Simulation summary

formula; symmetry; functional; remark; result
ScInIrO6; P-31c; DFT-r2SCAN; -; "energy above hull 67 meV/atom; cohesive energy 5.24 eV/atom; density 6.97 g/cm³; formation energy with spin-orbit coupling -1.847 eV/atom"
a-S₅₀Ga₂₀Ge₁₈Se₁₂; -; r²SCAN+rVV10; "a learned potential made the glass; this method failed its lab check; its conductivities tend to be low"; "Allen-Feldman thermal conductivity (100 K) 0.191 W/(m K); Allen-Feldman thermal conductivity (150 K) 0.214 W/(m K); Allen-Feldman thermal conductivity (200 K) 0.227 W/(m K); Allen-Feldman thermal conductivity (250 K) 0.234 W/(m K); Allen-Feldman thermal conductivity (400 K) 0.243 W/(m K); Allen-Feldman thermal conductivity (500 K) 0.245 W/(m K)"